KTi2Mo7S18 [P-6m2] / DFT (r2SCAN) (remark: the magnetic order is undecided) / total magnetic moment per formula unit: 0.79 μB
Fe2PtPdNi4 [Pmm2] / rMS-RPBEl (remark: another spin order may be lower) / magnetic moment: 10.1 μB per formula unit
CeRh₂Ge₂ [I4/mmm, No. 139] / DFT (PBEsol) (remark: doubtful; other calculations of this phase find no net moment) / magnetic moment: 0.61 μB per formula unit
rhombohedral Ni$_2$S$_3$Tl [R$\bar{3}$m] / DFT (r2SCAN) / net moment m per formula unit: 0.00 μB
ThTaN3 [Pm-3m] / r2SCAN+rVV10 / total magnetic moment per formula unit: 0.00 μB
orthorhombic O$_6$Pb$_2$RuTa [Pmm2] / DFT (PBE) (remark: another spin order may be lower) / net moment m per formula unit: 0.98 μB
BaZnSe2 [Pnma] / r2SCAN+rVV10 / magnetic moment: 0.00 μB/formula unit
monoclinic F$_6$MgPb$_2$ [P2$_1$/c] / hybrid DFT (HSE06) / M$_{tot}$: 0.00 μB per formula unit
orthorhombic CaGaPd$_2$ [Pnma] / DFT (r2SCAN) / magnetic moment: 0.00 μB/formula unit
orthorhombic AsGdKP [P2$_1$2$_1$2$_1$] / PBE+U / total spin moment: 0.00 μB per formula unit
tetragonal MnPt$_2$Sb [I4/mmm] / optB88-vdW (remark: another spin order may be lower) / net moment m per formula unit: 4.01 μB
tetragonal Cu$_9$Na [P4/nmm] / r2SCAN+rVV10 / net magnetic moment: 0.00 μB per formula unit
YMnCo3B [P6/mmm] / DFT (r2SCAN) / net magnetic moment: 0.00 μB per formula unit
Ag2HgI4 [P-42m] / r2SCAN+rVV10 / net moment m per formula unit: 0.00 μB
monoclinic F$_4$Fe$_2$NiO$_2$ [C2/m] / DFT (PBE) / total magnetic moment: 0.00 μB per formula unit
rhombohedral Fe$_6$Ta$_7$ [R$\bar{3}$m] / DFT (PBEsol) (remark: other calculations of this phase find no net moment) / total magnetic moment per formula unit: 6.44 μB
hexagonal palladium(II) disulfate (PdS$_2$O$_7$) [P6$_3$/m] / vdW-DF-cx / magnetic moment: 0.00 μB per formula unit
hexagonal Be$_3$CaO$_4$ [P$\bar{6}$2c] / DFT (r2SCAN) / total magnetic moment: 0.00 μB per formula unit
tetragonal silicon disulfide (SiS$_2$) [P4$_2$/nmc] / DFT (r2SCAN) / net magnetic moment: 0.00 μB per formula unit
orthorhombic BiCs$_4$NiP$_3$Pd [Amm2] / DFT (r2SCAN) / magnetic moment per formula unit: 0.00 μB
rhombohedral Al$_3$CrO$_6$ [R3] / DFT (r2SCAN) (remark: other calculations of this phase find no net moment) / total magnetic moment: 3.0 μB/formula unit
Ba₃NiP₂O [P4/mmm, No. 123] / DFT (LDA) / total magnetic moment: 0.00 μB per formula unit
MgPtGa2 [Cmcm] / DFT (r2SCAN) / net moment m per formula unit: 0.00 μB
triclinic Cl$_8$MnSn$_2$Tl [P$\bar{1}$] / r2SCAN+U+rVV10 / total spin moment: 4.00 μB per formula unit
monoclinic O$_2$P$_2$Te [C2/c] / r2SCAN+rVV10 / total spin moment: 0.00 μB/formula unit
orthorhombic GaLa$_3$N [Cmcm] / DFT (r2SCAN) (remark: the magnetic order is undecided) / magnetic moment: 0.84 μB per formula unit
triclinic C$_{12}$H$_{10}$CuN$_{12}$ [P$\bar{1}$] / HSE06+D3(BJ) / total magnetic moment per formula unit: 1.00 μB
La3AgIn2Se8 [Pmc21] / DFT (r2SCAN) / magnetic moment: 0.00 μB per formula unit
monoclinic IMnSbSe$_2$ [C2/m] / r2SCAN+rVV10 / magnetic moment per formula unit: 0.00 μB
monoclinic Bi$_5$Na$_3$O$_{12}$ [Pm] / DFT (r2SCAN) / magnetic moment per formula unit: 0.00 μB
RbKYTaO5 [P4/nmm] / DFT (r2SCAN) / total magnetic moment: 0.00 μB per formula unit
CaCu3Si4O12 [Im-3] / GAM / net moment m per formula unit: 3.0 μB